First-principles data

1. LiMn2SnO6 (space group P1): r2SCAN+U E$_{hull}$ 106 meV/atom, mass density 5.35 g/cm^3, E$_{form}$ (SOC) -1.934 eV atom⁻¹
2. Y$_4$AgSeS$_2$ (space group P2/m, monoclinic): r2SCAN plasma frequency 3.22 eV, v$_F$,rms 3.88 ×10⁵ m/s, resistivity–mean free path product (ρλ) 19.9 ×10⁻¹⁶ Ω m², ω$_p$,min 2.93 eV, highest plasma frequency ω$_p$ in any direction 3.68 eV, resistivity × MFP along the best axis 16.1 ×10⁻¹⁶ Ω m²
3. Cs$_3$Mo$_2$Br$_9$ (space group P6$_3$/mmc, hexagonal): r2SCAN+U+rVV10 elastic stiffness C11 30.7 GPa, elastic stiffness C12 10.6 GPa, elastic stiffness C13 7.0 GPa, elastic stiffness C33 28.0 GPa, elastic stiffness C44 6.0 GPa
4. RaH$_2$ (space group P6$_3$/mmc, hexagonal): r2SCAN volume 19 Å3/atom
5. Sc2VCo3 (space group P63/mmc): r2SCAN net magnetization 0.0 Bohr magnetons per atom
6. Nb3V3Pt2 (space group Pmm2): r2SCAN net magnetization 0.055 T, Fermi-level spin polarization 16 %
7. NiPt$_4$Ag (space group P4/mmm, tetragonal): r2SCAN magnetic moment on the nickel atom 1.09 Bohr magnetons
8. MgBeSi$_2$As$_4$ (space group I-4, tetragonal): r2SCAN rms vibrational amplitude of magnesium in the c direction at 298 K 0.107 Å, root-mean-square displacement of magnesium perpendicular to the c axis at 298 K 0.102 Å, rms vibrational amplitude of beryllium in the c direction at 298 K 0.102 Å, root-mean-square displacement of beryllium perpendicular to the c axis at 298 K 0.102 Å, rms vibrational amplitude of silicon in the c direction at 298 K 0.081 Å, root-mean-square displacement of silicon perpendicular to the c axis at 298 K 0.085 Å
9. CdTe$_{0.0625}$Se$_{0.9375}$/GaSb heterojunction (substrate: GaSb(110)): HSE06 + SOC (remark: this method failed a lab check: barrier for electrons) barrier height for electrons going from CdTe0.0625Se0.9375 to GaSb 0.650 eV
10. TiNb$_3$O$_6$ (space group R-3, rhombohedral), at 300 kelvin: r2SCAN+U cubic anharmonic force as a percentage of the harmonic force at classical thermal displacements 13, % of heat-carrying phonon scattering from 4ph processes 2, percent of lattice heat conduction due to interband phonon tunneling 3
11. La3Pd2B2N3 (space group I4/mmm): r2SCAN 2p-projected electron count per B site in the occupied bands 2.0, DOS-weighted average of E − E$_F$ over occupied B 2p states -4.79 eV, 2p-projected electron count per N site in the occupied bands 3.9, DOS-weighted average of E − E$_F$ over occupied N 2p states -3.73 eV
12. gallium(III) arsenide (GaAs), Si–O complex (SiAs–OAs): HSE06 defect magnetic moment μ in the q = 0 state 0 Bohr magnetons
13. β-silicon nitride (space group P6$_3$/m, hexagonal), O–Mg complex (ON–MgSi): PBE0 donor level (1+/0) above E$_v$ 0.40 eV, acceptor level (0/1−) above E$_v$ 0.93 eV
14. K2IrCl5·H2O (space group Pnma): r2SCAN vib. free energy (50 K) 84 meV/atom, vib. free energy (100 K) 80 meV/atom, vib. free energy (200 K) 62 meV/atom, vib. free energy (298 K) 34 meV/atom, vib. free energy (600 K) -86 meV/atom, vib. free energy (1000 K) -298 meV/atom
15. La$_2$RhAu$_3$Ga$_4$ (space group P-4m2, tetragonal): r2SCAN reflectivity (450 nm) 50 %, reflectivity (550 nm) 56 %, reflectivity (633 nm) 56 %, reflectivity (650 nm) 57 %
16. Ir$_2$Te$_3$ (space group R-3c, rhombohedral): r2SCAN V$_{zz}$ at the Te nucleus -14.5 ×10²¹ V/m², (V$_{xx}$ − V$_{yy}$)/V$_{zz}$ at the Te site 0.32
17. TlPaCl$_6$ (space group C2/m, monoclinic): r2SCAN+rVV10 calculated electronic band gap 2.6 eV
18. LuCu$_2$Si$_2$ (space group I4/mmm, tetragonal): r2SCAN mean on-site force constant Φ$_{ii}$ of Lu 111 N/m, mean on-site force constant Φ$_{ii}$ of Cu 113 N/m, mean on-site force constant Φ$_{ii}$ of Si 192 N/m
19. RbAgRhF6 (space group P312): r2SCAN first-neighbor distance r(Rh–F) 1.93 Å, first-neighbor distance r(Ag–F) 2.41 Å, first-neighbor distance r(Rb–F) 2.81 Å
20. CaZn$_2$As$_2$ (space group P-3m1, trigonal), antisite Zn on the Ca sublattice (ZnCa): HSE06 acceptor level (0/1−) above E$_v$ 0.88 eV, acceptor level (0/1−) below E$_c$ 0.40 eV
21. C$_{18}$H$_{12}$O$_6$Si (space group P-1, triclinic): r2SCAN + SOC r2SCAN E$_g$ w/ SOC 3.23 eV
22. amorphous 90.5Ta$_2$O$_5$·9.5HfO$_2$: r2SCAN+rVV10 (remark: a learned potential made the glass; this method failed its lab check; its conductivities tend to be low) diffuson thermal conductivity (Allen-Feldman) at 300 K 0.674 W m⁻¹ K⁻¹, thermal diffusivity at 300 K 0.303 mm²/s
23. Sr$_4$Pt$_2$Cd$_6$Al$_5$Ga$_3$ (space group Fmm2, orthorhombic): PBEsol electronic density of states near the Fermi level (within about 0.4 eV) 0.439 states/eV per atom
24. Tl$_4$Pu$_3$TiS$_8$ (space group R-3m, rhombohedral): r2SCAN+rVV10 shifted to the HSE06 gap refractive index n (λ → ∞) 2.77, electronic dielectric constant 7.67, refractive index at a wavelength of 589 nm 3.77, Δn (long-wavelength limit) 0.165, Δn(589 nm) 0.979, energy at which direct absorption first reaches 1 per micrometre 1.95 eV